Simulation summary

- TiAl2 (Immm): r2SCAN total spin moment 0.00 μB/formula unit
- cubic FeCo3 (Pm-3m): HSE06 total spin moment 8.48 μB/formula unit
- GaB31N32 (Imm2): HSE06+D3 total spin moment 0.00 μB/formula unit
- hexagonal HfW2Be3 (P6/mmm): PBE total spin moment 0.00 μB/formula unit
- tetragonal TiV5Ga2 (P-4m2): r2SCAN (remark: the magnetic order is undecided) total spin moment 1.50 μB/formula unit
- monoclinic MgZr5N6 (C2/m): r2SCAN total spin moment 0.00 μB/formula unit
- orthorhombic Ge2ON2 (Cmc21): HSE06 total spin moment 0.00 μB/formula unit
- tetragonal Mn2FeCoNi12 (I4/mmm): PBE (remark: another spin order may be lower) total spin moment 19.02 μB/formula unit
- Rh6CoCuGa8 (I4/mmm): r2SCAN (remark: another spin order may be lower) total spin moment 1.37 μB/formula unit
- orthorhombic FeIrPdNi (Pmmm): PBEsol (remark: another spin order may be lower) total spin moment 4.66 μB/formula unit
- BaAl2Si2 (P4/nmm): r2SCAN total spin moment 0.00 μB/formula unit
- triclinic BaBeAlI7 (P1): r2SCAN total spin moment 0.00 μB/formula unit